DFT results

Ag5ZnF8 (I-4) by r²SCAN → principal component of the electric field gradient at the zinc site 9.48 ×10²¹ V/m², Zn quadrupolar asymmetry parameter η_Q 0.00, magnitude of the Zn quadrupole coupling constant 28.0 MHz, highest Zn NQR frequency 8.39 MHz
V5Ga (Cmmm) by r²SCAN → principal component of the electric field gradient at the gallium site 4.78 ×10²¹ V/m², Ga quadrupolar asymmetry parameter η_Q 0.48, magnitude of the Ga quadrupole coupling constant 19.8 MHz, highest Ga NQR frequency 10.2 MHz
SbSBr (Pnma) by r²SCAN+rVV10 → principal component of the electric field gradient at the antimony site -22.3 ×10²¹ V/m², Sb quadrupolar asymmetry parameter η_Q 0.16, magnitude of the Sb quadrupole coupling constant 292 MHz, highest Sb NQR frequency 87.3 MHz, principal component of the electric field gradient at the sulfur site 6.18 ×10²¹ V/m², S quadrupolar asymmetry parameter η_Q 0.96
tetragonal Al1 Rh4 Sc2 Zn1 (P4/mmm) by r²SCAN → principal component of the electric field gradient at the rhodium site -0.67 ×10²¹ V/m², Rh quadrupolar asymmetry parameter η_Q 0.59, principal component of the electric field gradient at the zinc site 0.22 ×10²¹ V/m², Zn quadrupolar asymmetry parameter η_Q 0.00, magnitude of the Zn quadrupole coupling constant 0.650 MHz, highest Zn NQR frequency 0.195 MHz
LaYPdAg (Amm2) by r²SCAN → principal component of the electric field gradient at the lanthanum site -5.48 ×10²¹ V/m², La quadrupolar asymmetry parameter η_Q 0.61, magnitude of the La quadrupole coupling constant 27.3 MHz, highest La NQR frequency 5.62 MHz, principal component of the electric field gradient at the yttrium site 2.78 ×10²¹ V/m², Y quadrupolar asymmetry parameter η_Q 0.08
monoclinic K2 Mn1 S6 Zr2 (C2/m) by r²SCAN+rVV10 → principal component of the electric field gradient at the potassium site -2.29 ×10²¹ V/m², K quadrupolar asymmetry parameter η_Q 0.09, magnitude of the K quadrupole coupling constant 3.34 MHz, highest K NQR frequency 1.67 MHz, principal component of the electric field gradient at the manganese site 0.77 ×10²¹ V/m², Mn quadrupolar asymmetry parameter η_Q 0.30
orthorhombic Ca1 Cu3 Ga2 (Cmcm) by r²SCAN → principal component of the electric field gradient at the calcium site 1.51 ×10²¹ V/m², Ca quadrupolar asymmetry parameter η_Q 0.25, magnitude of the Ca quadrupole coupling constant 1.49 MHz, highest Ca NQR frequency 0.317 MHz, principal component of the electric field gradient at the gallium site -3.71 ×10²¹ V/m², Ga quadrupolar asymmetry parameter η_Q 0.23
RbLaCdCl6 (P-31c) by r²SCAN+rVV10 → principal component of the electric field gradient at the rubidium site -0.114 ×10²¹ V/m², Rb quadrupolar asymmetry parameter η_Q 0.00, magnitude of the Rb quadrupole coupling constant 0.367 MHz, highest Rb NQR frequency 0.184 MHz, principal component of the electric field gradient at the lanthanum site 2.79 ×10²¹ V/m², La quadrupolar asymmetry parameter η_Q 0.00
trigonal Ag1 I6 K1 Te1 (P312) by r²SCAN+rVV10 → principal component of the electric field gradient at the tellurium site 0.63 ×10²¹ V/m², Te quadrupolar asymmetry parameter η_Q 0.00, principal component of the electric field gradient at the iodine site 59.3 ×10²¹ V/m², I quadrupolar asymmetry parameter η_Q 0.34, magnitude of the I quadrupole coupling constant 987 MHz, highest I NQR frequency 290 MHz
tetragonal Co3 In2 Nb1 (P4/mmm) by r²SCAN → principal component of the electric field gradient at the niobium site 5.77 ×10²¹ V/m², Nb quadrupolar asymmetry parameter η_Q 0.00, magnitude of the Nb quadrupole coupling constant 44.7 MHz, highest Nb NQR frequency 7.44 MHz, principal component of the electric field gradient at the indium site -5.82 ×10²¹ V/m², In quadrupolar asymmetry parameter η_Q 0.00
orthorhombic Ru1 S5 Y7 (Cmc2₁) by r²SCAN → principal component of the electric field gradient at the ruthenium site -12.4 ×10²¹ V/m², Ru quadrupolar asymmetry parameter η_Q 0.14, magnitude of the Ru quadrupole coupling constant 138 MHz, highest Ru NQR frequency 41.2 MHz
rhombohedral Co2 Ga4 Ru1 Y1 (R-3m) by r²SCAN → principal component of the electric field gradient at the yttrium site -0.17 ×10²¹ V/m², Y quadrupolar asymmetry parameter η_Q 0.11, principal component of the electric field gradient at the cobalt site -0.10 ×10²¹ V/m², Co quadrupolar asymmetry parameter η_Q 1, magnitude of the Co quadrupole coupling constant 0.970 MHz, highest Co NQR frequency 0.186 MHz
MgAg2Ga (P4/mmm) by r²SCAN → principal component of the electric field gradient at the magnesium site 0.30 ×10²¹ V/m², Mg quadrupolar asymmetry parameter η_Q 0.00, magnitude of the Mg quadrupole coupling constant 1.46 MHz, highest Mg NQR frequency 0.437 MHz, principal component of the electric field gradient at the silver site -2.84 ×10²¹ V/m², Ag quadrupolar asymmetry parameter η_Q 0.00
monoclinic B1 Cl5 Sc2 Y2 (C2/m) by r²SCAN → principal component of the electric field gradient at the boron site -0.30 ×10²¹ V/m², B quadrupolar asymmetry parameter η_Q 0.37, magnitude of the B quadrupole coupling constant 0.291 MHz, highest B NQR frequency 0.149 MHz
weberite-type Gd₃NbO₇ (Cmcm) by r²SCAN → principal component of the electric field gradient at the niobium site 12.4 ×10²¹ V/m², Nb quadrupolar asymmetry parameter η_Q 0.43, magnitude of the Nb quadrupole coupling constant 96.3 MHz, highest Nb NQR frequency 15.8 MHz
triclinic Cr1 O24 P6 W3 (P1) by r²SCAN+U → principal component of the electric field gradient at the chromium site -0.51 ×10²¹ V/m², Cr quadrupolar asymmetry parameter η_Q 0.67, magnitude of the Cr quadrupole coupling constant 1.86 MHz, highest Cr NQR frequency 0.997 MHz